formula; space group; method; result
YCI; C2/m, no. 12; r²SCAN+rVV10; "dNN(C–C) 1.32 Å; nearest-neighbour Y–C distance 2.34 Å; nearest-neighbour Y–I distance 3.09 Å"
C14H12BrNO2; Pc, no. 7; r²SCAN+rVV10; "nearest-neighbour H–O distance 1.02 Å; nearest-neighbour C–H distance 1.08 Å; nearest-neighbour C–N distance 1.29 Å; nearest-neighbour C–O distance 1.34 Å; dNN(C–C) 1.38 Å; nearest-neighbour C–Br distance 1.90 Å"